Simulation summary

| Formula | Space group | Functional | Result |
|---|---|---|---|
| TiCaBaO₄ | I4mm | LDA+U | conventional cell volume (14 atoms) 188.3 Å³ |
| VIr2Zn | P4/mmm | r²SCAN | unit cell volume 54.80 Å³; number of atoms in the cell 4; volume per atom 13.70 Å³ |
| In₇NP₆ | R3m | PET-OMat-S (machine-learned potential) | conventional cell volume (hexagonal axes, Z = 3) 1046 Å³ |
| VZrS₂Se₂ | Pm | PBE+D3(BJ) | unit-cell volume (Z = 1) 120.8 Å³ |
| scheelite-type VYO₄ | - | B3LYP | unit cell volume 289.9 Å³; number of atoms in the cell 24 |
| MnReTa₂ | Pmma | r²SCAN | unit cell volume 121.9 Å³; number of atoms in the cell 8; volume per atom 15.23 Å³ |
| VWHfTe₆ | P3m1 | r2SCAN+rVV10 | cell volume V (9 atoms) 246.1 Å³; volume per atom 27.34 Å³ |
| Ga₄NP₃ | P3m1 | PET-OMat-S+D3(BJ) (machine-learned potential) | unit cell volume 143.8 Å³; number of atoms in the cell 8 |